Calculated properties

Q: What does PET-MAD-S 1.6 (machine-learned potential) give for cubic barium titanate [#221]?
A: The unit cell volume is 63.69 Å³, the number of formula units Z is 1 and the volume per atom is 12.74 Å³.